First-principles data

Li2CuVS3Se [Cm]
functional: HSEsol
unit cell volume: 381.1 Å³
number of formula units Z: 2

TlCeAlSe4 [P2_1/m, No. 11]
functional: r2SCAN+rVV10
unit-cell volume: 384.2 Å³
number of atoms in the cell: 14

RhCu11 [C2/m]
functional: r2SCAN+rVV10
volume of the conventional unit cell: 276.8 Å³
number of formula units Z: 2

Ruddlesden-Popper Ba2PbO4 [I4/mmm]
functional: PET-OMAD-S (machine-learned potential)
cell volume (Z = 2): 247.1 Å³
volume per atom: 17.65 Å³

Si2VMo2N5 [R3m, No. 160]
functional: PET-OMat-S (machine-learned potential)
volume of the conventional unit cell (hexagonal axes, Z = 3): 270.7 Å³

Ag2RaSiS4 [I-42m, No. 121]
functional: DFT-PBEsol
cell volume: 365.4 Å³
number of formula units Z: 2

AuTaWTe5 [P2/c]
functional: r2SCAN+rVV10
cell volume V: 1710 Å³
number of formula units Z: 8
volume per atom: 26.72 Å³

TiNb10VB24 [P-6m2, No. 187]
functional: DFT (r2SCAN)
volume of the unit cell (36 atoms): 326.5 Å³

Y2NiBi2 [R3m, No. 160]
functional: HSE06+D3
cell volume V (hexagonal axes): 737.4 Å³
number of atoms in the cell: 30
volume per atom: 24.58 Å³

V6Sn2O [Fm-3m, No. 225]
functional: DFT (r2SCAN)
cell volume V: 499.2 Å³
number of atoms in the cell: 36

ZnCd2S2Se [Imm2, No. 44]
functional: DFT-PBEsol
cell volume V: 286.1 Å³
number of formula units Z: 2

SbAs5P6 [P31m, No. 157]
functional: r2SCAN+D4
cell volume: 288.7 Å³
number of formula units Z: 1